{"formula": "CdZnSn2O6", "sg": "R3", "xc": "PBEsol", "lowest optical phonon at the zone centre (negative if imaginary) [cm⁻¹]": 107.3}
{"formula": "C3H16Cd2N2O14S3", "sg": "P-1", "xc": "r2SCAN+rVV10", "elastic constant (C44) [GPa]": 14.3, "elastic constant (C55) [GPa]": 12.9, "elastic constant (C66) [GPa]": 23.2, "elastic constant (C14) [GPa]": 4.1, "elastic constant (C15) [GPa]": -0.1, "elastic constant (C16) [GPa]": 9.3}